DFT results

ZrNb3Se8 in R-3m, rhombohedral; r²SCAN+rVV10; cell volume per atom: 23.5 Å3/atom
Gd2YPt2CuIn3 in Amm2, orthorhombic; r2SCAN meta-GGA; cell volume per atom: 21.6 Å3/atom